Task: estimate the LDA result for C15 ZrV2 [Fd-3m].
Answer: formation energy 0.0 eV per atom

Q: What does PBEsol give for Ag1 Ba2 O4 [#139]?
A: The lowest optical phonon at the zone centre (negative if imaginary) is 87.64 cm⁻¹, the resistivity from phonons at 300 K (in the basal plane) is 16.89 μΩ cm, the electron-phonon coupling constant λ is 0.230 and the electrons' mean free path at 300 K is 12.87 nm.

Q: What does r²SCAN with HSE06 band edges give for the N self-interstitial (N_i) in N12 P6 S1 Zn4 [#217] (remark: further charges may be stable)?
A: The transition level above valence band (+1/0) is 1.81 eV, the transition level below conduction band (+1/0) is 4.02 eV, the transition level above valence band (0/-1) is 3.15 eV, the transition level below conduction band (0/-1) is 2.68 eV, the transition level above valence band (-1/-3) is 5.22 eV and the transition level below conduction band (-1/-3) is 0.61 eV.

Q: What does r²SCAN+rVV10 shifted to the HSE06 gap give for C14H12O6S3 [#15]?
A: The computed onset above band gap is 0.00 eV, the onset of direct absorption at 10 per μm is 2.57 eV, the direct absorption at 589 nm is 0.00 per μm and the efficiency of an ideal solar cell 0.5 μm thick by direct absorption is 12.7 %.

Task: estimate the r²SCAN shifted to the HSE06 gap + SOC result for K1 O6 Ta1 U1 [#74].
Answer: refractive index at 589 nm (along a) 2.02, refractive index at 589 nm (along b) 2.02 and refractive index at 589 nm (along c) 2.00

Q: What does r²SCAN+U give for Mg1 Ni3 O14 P4 [#14]?
A: The bulk over shear modulus is 2.03, the longitudinal sound speed is 7.03 km/s, the transverse sound speed is 3.83 km/s, the mean sound speed is 4.28 km/s, the Debye temperature is 582 K and the minimum lattice thermal conductivity is 1.7 W/(m K).

Task: estimate the HSE06 result for H in an interstitial position (H_i) in Ba1 F4 Zn1 [#36].
Answer: transition level above valence band (+1/-1) 4.92 eV and transition level below conduction band (+1/-1) 2.21 eV

Q: What does r²SCAN+rVV10 shifted to the HSE06 gap give for Br3 Cd1 Hg1 [#12]?
A: The refractive index at long wavelengths is 2.17, the electronic permittivity is 4.71, the refractive index at 589 nm is 2.28, the birefringence at long wavelengths is 0.362, the birefringence at 589 nm is 0.466 and the Abbe number is 14.

Task: estimate the r²SCAN+rVV10 result for a (010)-oriented surface of Bi1 Ge1 S5 Sr2 [#36] (top layer S, then Bi).
Answer: work function 3.9 eV

Task: estimate the r²SCAN+rVV10 with HSE06 band edges result for F-43m GaN(110) on Pnma CaTiO3(001).
Answer: valence offset (film less substrate) 1.94 eV and conduction offset (film less substrate) 1.02 eV

Q: What does vdW-DF2 give for a sheet of Zr2NbTe6 [C2/m] (1 layer)?
A: The cleavage energy is 0.3 J/m².

Task: estimate the PBEsol+DMFT result for L12 CoPt3 (+2.4% shear strain between [110] and [001]).
Answer: largest lasting moment of a d shell in the paramagnet 1.753 μB and largest instantaneous moment of a d shell 1.985 μB

Task: estimate the r²SCAN with HSE06 band edges result for Sn on the Si site (SnSi) in α-quartz SiO2 [#154] (in the growth that favours it most).
Answer: formation energy with Fermi level in mid gap 1.75 eV

Q: What does r2SCAN give for Pd1 Rh2 Zn4 [#139]?
A: The mean Bader basin volume (Rh) is 17.9 Å³, the mean Bader basin volume (Pd) is 17.1 Å³ and the mean Bader basin volume (Zn) is 12.8 Å³.

Q: What does r2SCAN give for CrB-type ZrSi?
A: The absorption of a small sphere in water (400 to 700 nm) is 14 μm²/μm³ and the absorption of a small sphere in water (700 to 1350 nm) is 5.5 μm²/μm³.

Q: What does r2SCAN give for MnFeIr4Ga2 [P4/mmm]?
A: The electrons per atom (filled shells, Mn 3d) is 5.5, the band centre from the Fermi level (filled shells, Mn 3d) is -2.77 eV, the electrons per atom (filled shells, Fe 3d) is 6.4, the band centre from the Fermi level (filled shells, Fe 3d) is -4.19 eV, the electrons per atom (filled shells, Ir 5d) is 8.1 and the band centre from the Fermi level (filled shells, Ir 5d) is -3.25 eV.

Q: What does r2SCAN give for Al1 Cu2 La8 [#12]?
A: The plasma frequency is 2.59 eV, the rms Fermi velocity is 3.23 ×10⁵ m/s, the resistivity times mean free path is 24.8 ×10⁻¹⁶ Ω m², the lowest plasma frequency is 2.28 eV, the highest plasma frequency is 2.88 eV and the resistivity times mean free path along best axis is 19.4 ×10⁻¹⁶ Ω m².

Task: estimate the HSE06 + SOC result for mobile electrons in Cu1 Nb3 O8 [#14].
Answer: highest power factor over relaxation time (300 K) 5.6 ×10¹⁰ W/(m K² s), highest power factor over relaxation time (600 K) 9.8 ×10¹⁰ W/(m K² s) and highest power factor over relaxation time (900 K) 11 ×10¹⁰ W/(m K² s)

Task: estimate the HSE06 + SOC result for electrons in CaLa2Ta2N6 [I4/mmm].
Answer: highest power factor over relaxation time (with a coefficient of at least 100 microvolt per K, 300 K) 6.3 ×10¹⁰ W/(m K² s)

Task: estimate the a fit to the RPA's screening (on r²SCAN's bands) result for Bi1 Ca1 O6 Sr1 Y1 [#2].
Answer: inverse range of the screening 1.38 Å⁻¹

Task: estimate the r²SCAN+rVV10 result for Si-La-Al-O glass (cation ratio Si:La:Al = 51:36:13) (remark: a learned potential made the glass).
Answer: density 4.09 g/cm³

Task: estimate the r2SCAN result for amorphous W41N33Al13Ir13 (remark: a learned potential made the glass).
Answer: Kubo-Greenwood resistivity at 300 K 343 μΩ cm

Task: estimate the r²SCAN with HSE06 band edges result for Li on the Sr site (LiSr) in Ge1 N6 Sr7 [#60] (site 8d at 0.04 0.24 0.52) (remark: further charges may be stable).
Answer: zero phonon line (electron capture at charge 0) 1.67 eV, relaxation energy (electron capture at charge 0) 0.41 eV, mean phonon energy (electron capture at charge 0) 44 meV, lower bound on the Huang Rhys factor (electron capture at charge 0) 9.3, classical barrier to nonradiative capture (electron capture at charge 0) 0.99 eV and emission peak if radiative (electron capture at charge 0) 1.27 eV

Task: estimate the PET-MAD-S 1.6+D3(BJ) (machine-learned potential) result for Ga2 H6 Sr1 [#160].
Answer: volume 14 Å³ per atom